formula  symmetry  theory  result
GaZn₄Au  Imma, no. 74  DFT-r2SCAN  electrons per atom (filled shells, Au 5d) 9.8; band centre from the Fermi level (filled shells, Au 5d) -5.25 eV; electrons per atom (filled shells, Zn 3d) 10; band centre from the Fermi level (filled shells, Zn 3d) -7.86 eV; electrons per atom (filled shells, Ga 4s) 1.6; band centre from the Fermi level (filled shells, Ga 4s) -6.49 eV
KInSiSe2S  C2/m  DFT-HSE06  calculated band gap 2.01 eV
VTiRb₄F₁₀  C2/m, no. 12  DFT-r2SCAN  net moment 0.19 μB/atom
ULi₅S₅  C2/m, no. 12  DFT-r2SCAN  mean Bader basin volume (Li) 4.0 Å³; mean Bader basin volume (U) 17.8 Å³; mean Bader basin volume (S) 34.9 Å³